DFT results

tetragonal AgPtW (P4/nmm) / BLYP / volume of the conventional unit cell 103.8 Å³ / number of atoms in the cell 6
cubic RhTi3 (Pm-3m) / rSCAN / unit cell volume 63.49 Å³ / number of atoms in the cell 4
tetragonal Cu2HgMnS4 (I-42m) / r²SCAN / cell volume V 317.0 Å³ / number of atoms in the cell 16 / volume per atom 19.81 Å³
tetragonal CdLiRbSe2 (I-4m2) / r2SCAN+rVV10 / volume of the unit cell 263.7 Å³ / number of atoms in the cell 10 / volume per atom 26.37 Å³
orthorhombic Si4TiZr (Amm2) / r²SCAN / volume of the unit cell 185.7 Å³ / number of formula units Z 2
Hf3Zr2CN4 (Immm) / MACE-MPA-0 (machine-learned potential) / unit cell volume 239.8 Å³ / number of atoms in the cell 20 / volume per atom 11.99 Å³
Ta2Ni4Zn3 (P-3m1) / r²SCAN / conventional cell volume (Z = 1) 116.5 Å³
orthorhombic Mg3O4Zn (Cmmm) / revPBE+U / conventional cell volume 155.4 Å³ / number of formula units Z 2